Computed values

* SrMg2SnGe in I4mm: DFT (r2SCAN) (remark: metallic, and in good metals electrons carry most of the heat) B/G 1.62, longitudinal acoustic velocity 4.47 km s⁻¹, sound velocity v$_{T}$ (shear mode) 2.60 km s⁻¹, average acoustic velocity 2.88 km s⁻¹, T$_{D}$ 291 K, lower limit of lattice thermal conductivity 0.62 W/mK
* monoclinic KNdGeS$_{4}$ in No. 4: r2SCAN+rVV10 B/G 1.68, longitudinal acoustic velocity 3.69 km s⁻¹, sound velocity v$_{T}$ (shear mode) 2.13 km s⁻¹, average acoustic velocity 2.36 km s⁻¹, T$_{D}$ 238 K, lower limit of lattice thermal conductivity 0.51 W/mK